S2 Sm1 Tl1 in R-3m, #166
functional: a fit to the RPA's screening (on r2SCAN's bands)
inverse range of the screening: 1.22 Å⁻¹

In1 Mg1 Pd2 in Cmcm, #63
functional: r²SCAN
bulk modulus: 120 GPa

Mg1 O12 P3 Ti2 in R-3c, #167
functional: r2SCAN+U
electron density of states mass: 11 m_e
effective density of conduction states at 300 K: 9.2e+20 per cm³
distance to the next conduction band of its spin: 0.00 eV
distance to the conduction bottom of the other spin: 1.24 eV
hole mass: 6.2 m_e
hole density of states mass: 5.3 m_e

K1 Rb1 Te1 in Pnma, #62
functional: r2SCAN+rVV10
electrons per atom (filled shells, Rb 4p): 6.0
band centre from the valence band top (filled shells, Rb 4p): -11.05 eV
electrons per atom (filled shells, K 3p): 6.0
band centre from the valence band top (filled shells, K 3p): -13.55 eV
electrons per atom (filled shells, Te 5s): 1.8
band centre from the valence band top (filled shells, Te 5s): -8.82 eV

MgNi2-type ThMg<sub>2</sub>
functional: r²SCAN
reflectance (450 nm): 75 %
reflectance (550 nm): 76 %
reflectance (633 nm): 74 %
reflectance (650 nm): 74 %

Ti with In in solid solution
functional: r²SCAN
slope of the stacking-fault energy: -22.683 mJ/m² per at.%
stacking-fault energy of the pure metal: 349.498 mJ/m²
volume added per dissolved atom: 3.718 Å³

Mg1 Pd5 in Cmmm, #65
functional: r²SCAN
interband ε2 (0.5 eV): 92
interband ε2 (0.75 eV): 56
interband ε2 (1 eV): 50
interband ε2 (1.25 eV): 35
interband ε2 (1.5 eV): 27
interband ε2 (2 eV): 17

Bi1 Fr1 O2 in C2/c, #15
functional: HSE
theoretical least direct gap: 3.46 eV
theoretical band gap with spin-orbit coupling: 3.38 eV
theoretical least direct gap with spin-orbit coupling: 3.39 eV

carbon ditelluride in P4<sub>2</sub>/mnm, #136, at 2 GPa
functional: HISS
theoretical smallest direct gap: 1.057 eV

Ge2 S1 Se2 Te1 in P3m1, #156
functional: r²SCAN
density of states within about 0.2 eV of the Fermi level: 0.329 states/eV per atom

Ba5 Sb1 Sn2 in I4/mcm, #140
functional: r²SCAN
electrons outside the atoms per formula unit: 0.20

titanium nitride in P-6m2, #187
functional: LDA (VWN)
theoretical band gap: 0.00 eV
experiment: TiN (rock-salt (B1), Fm-3m): band gap 0 eV (a metal, no gap)

4H-silicon carbide, nearest-neighbor Ti<sub>Si</sub>–Mg<sub>Si</sub> pair
functional: HSE
binding energy (positive if they attract) (Mg_Si(+1) + Ti_Si(0) → Mg_Si–Ti_Si(+1)): -0.05 eV
binding energy (positive if they attract) (Mg_Si(0) + Ti_Si(0) → Mg_Si–Ti_Si(0)): 0.10 eV
binding energy (positive if they attract) (Mg_Si(-1) + Ti_Si(0) → Mg_Si–Ti_Si(-1)): 0.16 eV
binding energy (positive if they attract) (Mg_Si(-2) + Ti_Si(0) → Mg_Si–Ti_Si(-2)): 0.21 eV

Al2 Ga2 Yb1(100) surface in I4/mmm, #139, 6.2 Å film
functional: GGA-PBEsol
surface energy: 1.10 J/m²

LuAlO3 in I4/mcm, electrons
functional: HSE06 + spin-orbit coupling
Seebeck coefficient at 600 K (doping 1e+18 per cm³): -538 μV/K
Seebeck coefficient at 600 K (doping 1e+19 per cm³): -341 μV/K
Seebeck coefficient at 600 K (doping 1e+20 per cm³): -157 μV/K
Seebeck coefficient at 600 K (doping 1e+21 per cm³): -42 μV/K

Co(VO)<sub>2</sub>(PO<sub>4</sub>)<sub>2</sub>·4H<sub>2</sub>O in P-1, #2
functional: r2SCAN+U
rms displacement at 298 K (H, a): 0.185 Å
rms displacement at 298 K (H, b): 0.185 Å
rms displacement at 298 K (H, c): 0.173 Å
rms displacement at 298 K (P, a): 0.067 Å
rms displacement at 298 K (P, b): 0.068 Å
rms displacement at 298 K (P, c): 0.086 Å